- Co₃Si (space group Fm3̄m): r²SCAN heat of formation -0.24 eV per atom